Task: estimate the r²SCAN result for Y3MgRu2 in P4/mmm.
Answer: unscreened plasma energy of the conduction electrons 4.43 eV, lowest bulk plasmon energy 11.49 eV, plasmonic figure of merit −ε′/ε″ at 633 nm 0.11, solar absorptivity of the opaque material 42 %, fraction of daylight transmitted by a 10-nm-thick film 32 % and hyperbolic window width 0.00 eV

Q: What does r²SCAN give for Bi2NiHf6 in P-62m?
A: The Fermi-level DOS including spin-orbit effects is 0.57 per eV per atom.

Q: What does r2SCAN+rVV10 with HSE06 band edges give for a Cl dopant on a F site in C18H6F6N2O4 in P21/c (Wyckoff position 4e at (0.33, 0.02, 0.72), chemical potentials fixed by the host's decomposition products)?
A: The midgap formation energy is 0.85 eV.

Task: estimate the r²SCAN result for the (10-11) surface of Rh3Se8 in R-3 (top layer 2 Se, then 2 Rh and, on the other side, top layer 2 Se, then Rh).
Answer: average surface energy 0.69 J/m² and mean direction-averaged surface stress (tensile positive) 1.2 N/m

Task: estimate the r²SCAN result for NiTa4H5 in Pbcm.
Answer: E_form -0.1 eV atom⁻¹

Task: estimate the r²SCAN result for AuAg6Sb in P4/mmm.
Answer: CIELAB lightness L* 88, a* -1, b* 13 and chroma C* 13

Q: What does HISS give for RhTa in Pm-3m?
A: The near-Fermi-level density of states (DOS, window half-width ≈ 0.2 eV) is 0.977 states/eV per atom and the mean magnitude of the group velocity on the Fermi surface is 5.800 10⁵ m/s.

Task: estimate the r2SCAN+rVV10 with HSE06 band edges result for a NbAs2 (001)/SrHfO3 (001) stack (remark: this method failed a lab check: a barrier's change between two metals on one substrate).
Answer: φ_Bn 1.25 eV and φ_Bp 4.49 eV

Q: What does r²SCAN give for YNiGaGe2 in Cmmm?
A: The ε″ (interband, 0.5 eV) is 49, the ε″ (interband, 0.75 eV) is 35, the ε″ (interband, 1 eV) is 19, the ε″ (interband, 1.25 eV) is 12, the ε″ (interband, 1.5 eV) is 13 and the ε″ (interband, 2 eV) is 20.

Task: estimate the MACE-MPA-0 (machine-learned potential) result for Pd3La4O8 in I4/mmm ((001) in-plane biaxial strain of +1.6%, no out-of-plane cell relaxation).
Answer: ΔE vs. the undeformed cell 9.343 meV atom⁻¹ and half-trace of the in-plane stress tensor (compression negative) 6.048 GPa

Q: What does r²SCAN give for the largely disordered CuHf/HfO2 interface, interfacial oxygen 4.5 nm⁻² (remark: a learned potential made the glass; this method failed its lab check)?
A: The WF_eff is 3.520 eV.

Task: estimate the LDA result for CuSn in P21/m.
Answer: minimum optical phonon frequency ω_min at the Γ point (imaginary modes negative) 93.22 cm⁻¹